Within an optimally tuned hybrid (PBE-based, with a spin-orbit correction), ordered Mg0.75Zn0.25O (Cmmm) is found to have an excess of the minimum direct energy gap over Eg as predicted by the optimally tuned hybrid of 0.06 eV.

Within r2SCAN meta-GGA, beta-niobium hemicarbide (P-31m) is found to have a photon-energy span of the hyperbolic band of 0.00 eV, a chroma in the L*a*b* color space of 4, a L* colour parameter of 78, an a* (CIE 1976 L*a*b*) of -1, a CIELAB b* of 4 and a smallest principal plasma frequency ħω_p of 2.99 eV.

Within r2SCAN+U, Ba3VO3(BO3) (P2_1) is found to have a magnetic moment of 0.00 μ_B/atom.

ordered AlP0.5As0.5 (R3m) (+1.2% isotropic strain within the (0001) plane) was studied in GFN1-xTB (tight binding), where its softest optical mode frequency at q = 0 (negative if unstable) equals 68.28 1/cm.

Within RPBE against the same mixture, Rb2PtCl4 (rubidium tetrachloroplatinate(II)) (P4/mmm) (compare: mixture) is found to have a RPBE reaction energy for formation from the competing phases of -42 meV per atom.

PbMn4Fe3O12 (Im-3) was studied in r2SCAN meta-GGA, where its density equals 6.52 g/cc, its E_compound − E_competing phases equals 115 meV per atom, its E_coh equals 4.93 eV/atom and its density of states at the Fermi energy equals 0.29 per eV per atom.

Li2MnZnP2 (P4/nmm) was studied in r2SCAN+rVV10, where its magnetic moment equals 0.00 μ_B/atom.

Ta2ReSbS6 (C2/m) was studied in HSE06 with spin-orbit coupling, where its HSE06+SOC band gap equals 0.24 eV and its topological energy gap from the HSE06 hybrid functional equals 0.24 eV.

K3MoAsF5 (C2/m) was studied in r2SCAN+U, where its density equals 3.18 g/cc and its E_compound − E_competing phases equals 120 meV per atom.

Within r2SCAN meta-GGA, TaRuRhCu (P4mm) is found to have a formation enthalpy of -0.33 eV/atom.

Within r2SCAN meta-GGA, Cu3Nb4O13 (P-1) is found to have a formation enthalpy of -2.17 eV/atom.

Within r2SCAN meta-GGA, Li6Ca3Mg2O8 (R-3m) is found to have a density of 2.94 g/cc, an E_compound − E_competing phases of 51 meV per atom and an E_coh of 4.73 eV/atom.

3R-molybdenum(IV) sulfide (external pressure of 1 GPa) was studied in MACE-MPA-0+D3(BJ) (machine-learned potential), where its softest optical mode frequency at q = 0 (negative if unstable) equals 295.8 1/cm.

Within r2SCAN+rVV10, CO (carbon monoxide) (P2_13) is found to have a calculated band gap of 6.47 eV.

Within r2SCAN meta-GGA, EuHf(BO3)2 (R-3) (remark: the magnetic order is undecided) is found to have a largest atomic magnetic moment of 6.79 μB, a saturation magnetization of 0.67 T and a min(E_non-FM) − EFM of 0.0 meV per magnetic atom.

Within r2SCAN+D4, GaH3 (gallium(III) hydride) (P2_1/c) is found to have a density of 2.12 g/cc and an E_compound − E_competing phases of 165 meV per atom.

Within r2SCAN meta-GGA, Ra3Sr (P6_3/mmc) is found to have a volume per atom of 69.6 Å^3/atom.

Ac2MgTiO6 (P21/m) was studied in r2SCAN meta-GGA, where its electronic dielectric constant equals 4.76, its min. optical phonon freq. equals 40 1/cm and its frequency of the highest optical mode at the Γ point (LO–TO splitting included) equals 736 1/cm.

Within r2SCAN meta-GGA, AcCdInO4 (Pnma) is found to have a calculated minimum direct band gap of 1.93 eV.

Within RPBE, a (101) slab of MgNiGe (Pnma) is found to have a RPBE energy of CH4 fragments coadsorbed on neighboring sites of 0.50 eV.

Within a learned potential, on a structure that the potential relaxed and DFT didn't, Dy4Ir7Sn6 (Im-3m) is found to have a mean atomic volume of the structure optimised with a machine-learned potential and not with DFT of 19.18 Å^3/atom, a formation energy from a machine-learning potential on its own relaxed structure without DFT relaxation of -0.803 eV/atom and a MLP-predicted formation energy with respect to competing phases for a structure relaxed by the MLP only, without DFT of -55 meV per atom.

Within HSE06 hybrid DFT, BiCdSe2Cl (Pnma) is found to have a calculated minimum direct band gap of 2.33 eV.

Within r2SCAN meta-GGA, CaPb2TeO6 (C2/c) is found to have an ion-clamped dielectric constant (r²SCAN) of 4.84.

Within DFT (PBE), Cs3CoI5 (P6_3mc) is found to have a density of 3.42 g/cc, an E_compound − E_competing phases of 26 meV per atom and an E_coh of 2.60 eV/atom.